Simulation summary

We ran DFT (PBEsol) on FePd8 in I4/mmm and found that its volume of the conventional unit cell is 257.0 Å³, its number of atoms in the cell is 18 and its volume per atom is 14.28 Å³.
We ran DFT (PBEsol) on ZrMoN2 in P-6 and found that its unit cell volume is 136.9 Å³, its number of atoms in the cell is 12 and its volume per atom is 11.41 Å³.
We ran MS-PBEl on NiCuAl2 in Imm2 and found that its volume of the unit cell is 102.8 Å³ and its number of atoms in the cell is 8.
When ZnHgSSe in R3m is calculated with PET-OMAD-S+D3(BJ) (machine-learned potential), the volume of the conventional unit cell (hexagonal axes) is 276.2 Å³ and the number of atoms in the cell is 12.
When CuBe18BSe20 in P-42m is calculated with HSE06 hybrid DFT, the volume of the conventional unit cell is 682.4 Å³, the number of formula units Z is 1 and the volume per atom is 17.06 Å³.
We ran r2SCAN meta-GGA on ZrTiFe2 in P4/mmm and found that its unit-cell volume is 56.85 Å³, its number of formula units Z is 1 and its volume per atom is 14.21 Å³.
We ran r²SCAN+rVV10 on Sn2Ge9Si4 in C2221 and found that its volume of the conventional unit cell (60 atoms) is 1416 Å³.
We ran RPBE on C15 GdRh2 and found that its cell volume is 445.0 Å³ and its number of formula units Z is 8.